Computed values

LaNi2GeN in No. 63; DFT (r2SCAN) (remark: metallic, and in good metals electrons carry most of the heat); Pugh's ratio B/G: 2.01; longitudinal wave velocity: 5.62 km s⁻¹; speed of sound (transverse waves): 3.07 km s⁻¹; Debye velocity: 3.43 km s⁻¹; Debye temperature θ_D: 417 K; minimum lattice thermal conductivity: 1.1 W/mK
Ni21Si2B6 in No. 225; DFT (r2SCAN) (remark: metallic, and in good metals electrons carry most of the heat); Pugh's ratio B/G: 2.87; longitudinal wave velocity: 6.69 km s⁻¹; speed of sound (transverse waves): 3.26 km s⁻¹; Debye velocity: 3.67 km s⁻¹; Debye temperature θ_D: 516 K; minimum lattice thermal conductivity: 1.6 W/mK